Calculated properties

rVV10 predicts that Pb2SnTiS6 (Pm) has a volume of the unit cell of 261.2 Å³ and a number of formula units Z of 1. GGA-PBE predicts that RuZr2NbN4 (Cmmm, orthorhombic) has a unit cell volume (Z = 2) of 182.6 Å³. GFN1-xTB (tight binding) gives Cu7Si (Fm-3m, cubic) a cell volume of 445.6 Å³ and a number of formula units Z of 4. r2SCAN meta-GGA gives wüstite (iron(II) oxide) a conventional cell volume (Z = 4) of 77.67 Å³. r2SCAN meta-GGA predicts that MgIn2SnN4 (Pmm2, orthorhombic) has a volume of the conventional unit cell of 112.7 Å³ and a number of atoms in the cell of 8. r2SCAN meta-GGA predicts that Nb2Ni3Ge (P63/mmc, hexagonal) has a cell volume (Z = 2) of 159.7 Å³ and a volume per atom of 13.31 Å³. rVV10 gives ScZrSnC (P63mc, hexagonal) a cell volume of 148.1 Å³ and a number of atoms in the cell of 8. MACE-MPA-0 (machine-learned potential) predicts that Mg3CdS3Se (Pmmm, orthorhombic) has a unit cell volume of 155.0 Å³ and a number of atoms in the cell of 8. r2SCAN+rVV10 predicts that Ba4Bi2Cd2O10(O2) (Amm2, orthorhombic) has a volume of the unit cell (40 atoms) of 629.2 Å³ and a volume per atom of 15.73 Å³. r2SCAN+rVV10 predicts that rhombohedral CaC6 has a cell volume V (hexagonal axes) of 215.9 Å³ and a number of atoms in the cell of 21. PET-OMat-S (machine-learned potential) predicts that Cu6SnWSe4S4 (Imm2) has a conventional cell volume (32 atoms) of 688.0 Å³. GGA-PBEsol predicts that HfMn6Ge6 (P6/mmm) has a unit cell volume of 175.6 Å³ and a number of atoms in the cell of 13. GGA-PBEsol predicts that Mg2Cd2STe3 (Cm, monoclinic) has a cell volume V of 494.2 Å³ and a number of atoms in the cell of 16. PET-OMat-S (machine-learned potential) predicts that BaGa2SiSe6 (P1, triclinic) has a volume of the unit cell (10 atoms) of 280.2 Å³ and a volume per atom of 28.02 Å³. SevenNet-0 (machine-learned potential) gives Ni4In3Si3 (Pm) (remark: doubtful: it relaxed to a cell whose proportions differ from the given one's by over 8%) a conventional cell volume (Z = 1) of 158.8 Å³. PET-MAD-S 1.6 (machine-learned potential) predicts that TaVO5 (P21/m, monoclinic) has a volume of the conventional unit cell (Z = 2) of 180.5 Å³.